First-principles data

Q: What does r2SCAN+U give for Li$_2$VF$_6$ (lithium vanadium fluoride) [P4$_2$/mnm, no. 136] (300 K)?
A: The lattice thermal conductivity is 2.8 W/(m K), the isotopically pure lattice thermal conductivity is 2.8 W/(m K), the lattice thermal conductivity in 100 nm grains is 2.5 W/(m K), the lattice thermal diffusivity is 0.85 mm²/s, the isochoric heat capacity is 3.24 MJ/(m³ K) and the heat capacity weighted anharmonic linewidth percent of frequency is 6.2.

Task: estimate the r²SCAN result for Pd$_2$Sc$_2$O$_7$ (palladium scandium oxide) [Fd$\bar{3}$m, no. 227] (300 K).
Answer: lattice thermal conductivity 13 W/(m K), isotopically pure lattice thermal conductivity 13 W/(m K), lattice thermal conductivity in 100 nm grains 6.2 W/(m K), lattice thermal diffusivity 4.7 mm²/s, isochoric heat capacity 2.83 MJ/(m³ K) and heat capacity weighted anharmonic linewidth percent of frequency 2.1

Task: estimate the r2SCAN+rVV10 result for Y$_2$SiCl$_2$ [P$\bar{3}$m1, no. 164] (300 K).
Answer: lattice thermal conductivity (a) 11 W/(m K), lattice thermal conductivity (b) 11 W/(m K) and lattice thermal conductivity (c) 1.3 W/(m K)

Task: estimate the r²SCAN result for Ca$_{10}$(O$_2$)(PO$_4$)$_6$ [P$\bar{3}$, no. 147] (300 K).
Answer: lattice thermal conductivity 1.7 W/(m K), isotopically pure lattice thermal conductivity 1.7 W/(m K), lattice thermal conductivity in 100 nm grains 1.5 W/(m K), lattice thermal diffusivity 0.71 mm²/s, isochoric heat capacity 2.34 MJ/(m³ K) and heat capacity weighted anharmonic linewidth percent of frequency 3.8

Task: estimate the r2SCAN+rVV10 result for LaAlTe$_2$ (lanthanum aluminum telluride) [Pm, no. 6] (600 K).
Answer: lattice thermal conductivity 2.3 W/(m K), isotopically pure lattice thermal conductivity 2.4 W/(m K), lattice thermal conductivity in 100 nm grains 1.9 W/(m K), lattice thermal diffusivity 1.7 mm²/s, isochoric heat capacity 1.40 MJ/(m³ K) and heat capacity weighted anharmonic linewidth percent of frequency 2.9

Task: estimate the r²SCAN result for sillimanite (Al$_2$SiO$_5$) [Pnma, no. 62] (600 K).
Answer: lattice thermal conductivity (a) 6.7 W/(m K), lattice thermal conductivity (b) 14 W/(m K) and lattice thermal conductivity (c) 6.5 W/(m K)

Q: What does r2SCAN+rVV10 give for USb$_2$O$_6$ [C2/m, no. 12] (600 K)?
A: The lattice thermal conductivity (a) is 2.2 W/(m K), the lattice thermal conductivity (b) is 4.8 W/(m K) and the lattice thermal conductivity (c) is 1.2 W/(m K).

Task: estimate the r²SCAN result for CaAl$_{12}$Si$_4$O$_{27}$ [P$\bar{3}$, no. 147] (600 K).
Answer: lattice thermal conductivity 5.0 W/(m K), isotopically pure lattice thermal conductivity 5.0 W/(m K), lattice thermal conductivity in 100 nm grains 4.4 W/(m K), lattice thermal diffusivity 1.2 mm²/s, isochoric heat capacity 4.07 MJ/(m³ K) and heat capacity weighted anharmonic linewidth percent of frequency 2.4

Task: estimate the r²SCAN result for gurimite (barium orthovanadate) (300 K).
Answer: lattice thermal conductivity 1.0 W/(m K), isotopically pure lattice thermal conductivity 1.0 W/(m K), lattice thermal conductivity in 100 nm grains 0.95 W/(m K), lattice thermal diffusivity 0.50 mm²/s, isochoric heat capacity 2.04 MJ/(m³ K) and heat capacity weighted anharmonic linewidth percent of frequency 7.9

Q: What does r2SCAN+U give for FeRhF$_6$ (iron rhodium fluoride) [R$\bar{3}$, no. 148] (600 K)?
A: The lattice thermal conductivity (a) is 5.5 W/(m K), the lattice thermal conductivity (b) is 5.5 W/(m K) and the lattice thermal conductivity (c) is 8.0 W/(m K).

Task: estimate the r²SCAN result for BaBe$_2$(BO$_3$)$_2$ [Fddd, no. 70] (600 K).
Answer: lattice thermal conductivity 2.7 W/(m K), isotopically pure lattice thermal conductivity 2.7 W/(m K), lattice thermal conductivity in 100 nm grains 2.5 W/(m K), lattice thermal diffusivity 0.86 mm²/s, isochoric heat capacity 3.11 MJ/(m³ K) and heat capacity weighted anharmonic linewidth percent of frequency 4.7

Task: estimate the r²SCAN result for Sr$_2$CaF$_6$ (strontium calcium fluoride) [Immm, no. 71] (300 K).
Answer: lattice thermal conductivity 5.3 W/(m K), isotopically pure lattice thermal conductivity 5.3 W/(m K), lattice thermal conductivity in 100 nm grains 3.9 W/(m K), lattice thermal diffusivity 2.2 mm²/s, isochoric heat capacity 2.44 MJ/(m³ K) and heat capacity weighted anharmonic linewidth percent of frequency 2.9

Task: estimate the r2SCAN+U result for manganese(II) tantalate [Pbcn, no. 60] (300 K).
Answer: lattice thermal conductivity 5.5 W/(m K), isotopically pure lattice thermal conductivity 5.5 W/(m K), lattice thermal conductivity in 100 nm grains 3.8 W/(m K), lattice thermal diffusivity 2.1 mm²/s, isochoric heat capacity 2.65 MJ/(m³ K) and heat capacity weighted anharmonic linewidth percent of frequency 1.6

Q: What does r²SCAN give for La$_2$YScS$_6$ (lanthanum yttrium scandium sulfide) [P2$_1$/c, no. 14] (300 K)?
A: The lattice thermal conductivity (a) is 1.5 W/(m K), the lattice thermal conductivity (b) is 1.9 W/(m K) and the lattice thermal conductivity (c) is 1.6 W/(m K).

Q: What does r²SCAN give for Ca$_2$VO$_4$Cl [Pbcm, no. 57] (600 K)?
A: The lattice thermal conductivity is 1.4 W/(m K), the isotopically pure lattice thermal conductivity is 1.4 W/(m K), the lattice thermal conductivity in 100 nm grains is 1.3 W/(m K), the lattice thermal diffusivity is 0.55 mm²/s, the isochoric heat capacity is 2.48 MJ/(m³ K) and the heat capacity weighted anharmonic linewidth percent of frequency is 7.2.

Task: estimate the r²SCAN result for Sr$_2$Fe$_2$OS$_2$F$_2$ [I4/mmm, no. 139] (300 K).
Answer: lattice thermal conductivity (a) 3.4 W/(m K), lattice thermal conductivity (b) 3.4 W/(m K) and lattice thermal conductivity (c) 1.6 W/(m K)